{"compound": "pyroxmangite (MnO3Si)", "method": "r²SCAN+U (on a learned potential's structures, which DFT didn't relax again where its forces were small, with any size correction from that potential's own relaxations)", "remark": "here with no correction for the supercell's size", "migration barrier for interstitial Cu along the easiest path [eV]": 0.95}